We ran r2SCAN on Cr₃CoIr₁₂ (space group P4/mmm) and found that its theoretical band-gap energy (incl. SOC) is 0.00 eV. We ran r2SCAN on TbCoH4 (space group Cmcm) and found that its nearest-neighbour bond length d(Co–H) is 1.63 Å and its nearest-neighbour bond length d(Tb–H) is 2.27 Å. When Ca2InGaO5 (space group Cmc21) is calculated with r2SCAN, the electron effective mass along [100] is 0.32 m0, the conduction-band effective mass along c is 0.36 m0 and the electron effective mass along the b axis is 0.38 m0. We ran r2SCAN with spin–orbit coupling on lacroixite (NaAl(PO₄)F) and found that its valence-band spin splitting is 0.00 meV, its valence-band spin-splitting coefficient α is 0.00 eV Å, its spin-orbit-induced spin splitting in the conduction band is 0.00 meV and its conduction-band spin-splitting coefficient α is 0.00 eV Å. We ran r2SCAN on Mg₃Ni₂Al (space group Fd3̄m) and found that its superconducting transition temperature for μ* = 0.10 is 0.00 K and its superconducting transition temperature for μ* = 0.16 is 0.00 K. When Ca2SiO4 (β (larnite), P21/c) is measured, the density is 3.38 g/cm³. We ran r2SCAN on dicalcium silicate (space group P4/mmm) and found that its calculated density is 3.86 g/cm^3, its signed distance to the hull of all other phases (positive above) is 185 meV atom⁻¹ and its cohesive energy E_c is 6.03 eV atom⁻¹. When P2/c ZnWO₄(010) covered by P6₃/mmc Re(0001) is calculated with r2SCAN+rVV10, the shortest interatomic distance across the interface is 2.13 Å and the interface dipole (ID) is 0.71 eV. When F4̄3m NbFeSb(110) covered by Fm3̄m TbN(100) is calculated with r2SCAN+rVV10, the work of separation (WoS) is 1.72 J m-2, the shortest interatomic distance across the interface is 2.06 Å and the interface dipole (ID) is -1.21 eV. When KTbCu2F8 (space group I422) is calculated with r2SCAN (remark: 4f levels left out), the energy above hull (E_hull) is 20 meV atom⁻¹, the calculated density is 4.84 g/cm^3 and the total mag. moment w/o 4f contribution is 0.00 μB per formula unit. We ran r2SCAN+rVV10 on LaAcI₄ (space group P2/m) and found that its DOS(E_F) (with SOC) is 0.71 per eV per atom. When Y₄AuTe₃ (space group R3̄m) is calculated with r2SCAN+rVV10, the calculated density is 6.87 g/cm^3, the signed distance to the hull of all other phases (positive above) is 58 meV atom⁻¹, the cohesive energy E_c is 4.98 eV atom⁻¹ and the DOS(E_F) is 0.54 per eV per atom. Experiment gives Cr3B4 (Immm) a band gap of 0 eV (metallic, no gap). When Cr₃B₄ (space group Immm) is calculated with HSE06, the theoretical bandgap is 0.00 eV. When Sr₂SnBiP (space group P2₁/m) is calculated with r2SCAN with spin–orbit coupling (remark: The undoped crystal's own electrons and holes change the coefficient by 10 μV/K or more up to 10¹⁹ per cm³ at 600 K and up to 10²⁰ at 900 K, and the second set's often at heavier doping and lower temperature too. Those values, of which some even have their sign reversed, hang on the gap, and on giving electrons and holes the same relaxation time. r2SCAN usually makes a gap too narrow. HSE06 gives these bands a gap of 0.40 eV), the intrinsic electrical conductivity divided by the relaxation time at 300 K is 0.0040 ×10¹⁸ per Ω m s, the intrinsic electrical conductivity divided by the relaxation time at 600 K is 0.23 ×10¹⁸ per Ω m s and the intrinsic electrical conductivity divided by the relaxation time at 900 K is 1.1 ×10¹⁸ per Ω m s. When IrPd₃Ge₂ (space group Ibam) is calculated with r2SCAN, the imaginary part of the interband dielectric function at 3 eV is 15 and the imaginary part of the interband dielectric function at 5 eV is 7.7. We ran r2SCAN on Sr₂Rh₄InSn₃ (space group P4̄m2) and found that its bulk modulus K is 98 GPa. We ran r2SCAN on La6N5S (space group C2/m) and found that its CIELAB lightness L* is 54, its a* is -1, its b* is 0.00 and its chroma (C*_ab) is 1. We ran r2SCANh on silver(II) oxide (space group P2₁/c) and found that its total magnetic moment per atom is 0.00 μ_B/atom. When Ba₂VO₄ (space group Pnma) is calculated with r2SCAN+U, the ⟨q_Bader⟩(Ba) is 1.58 e, the ⟨q_Bader⟩(V) is 2.01 e and the ⟨q_Bader⟩(O) is -1.29 e. When cubic cesium tin iodide is calculated with r2SCAN+rVV10, the stiffness coefficient c11 is 46.8 GPa, the stiffness coefficient c12 is 5.2 GPa and the stiffness coefficient c44 is 5.6 GPa. We ran r2SCAN shifted to the HSE06 gap on SrAg₂V₄O₁₂ (space group P4/nbm) and found that its static refractive index n(0) is 2.13, its electronic contribution to the dielectric constant is 4.55, its refractive index at a wavelength of 589 nm is 2.25, its optical birefringence (λ → ∞) is 0.077, its birefringence at 589 nm is 0.099 and its ν_d is 11. When TaGaAl2 (space group I4/mmm) is calculated with PBEsol, the lowest zone-center optical phonon frequency (negative if imaginary) is 111.5 cm-1, the phonon resistivity ρ_ph perpendicular to c at T = 300 K is 21.23 micro-ohm cm, the phonon-limited resistivity along the c axis at 300 K is 25.85 micro-ohm cm, the dimensionless electron–phonon coupling λ_el-ph is 0.133 and the electron mean free path at 300 K is 28.55 nm. We ran HSE06 on ordered K₁.₅Li₁.₅P (space group P3m1) and found that its theoretical direct band gap is 0.39 eV. When Ta₄CdC₂P (space group Amm2) is calculated with r2SCAN, the average DOS within approximately ±0.4 eV of the Fermi level is 0.296 states/eV per atom. When Mg on Cu's site in Cu2S (space group P43212) (in the growth that favours it most) is calculated with r2SCAN with HSE06 band edges, the formation energy in the +1 charge state with the Fermi level at the valence band maximum is 0.53 eV, the formation energy in the 0 charge state with the Fermi level at the valence band maximum is 2.25 eV and the formation energy in the -1 charge state with the Fermi level at the valence band maximum is 4.44 eV.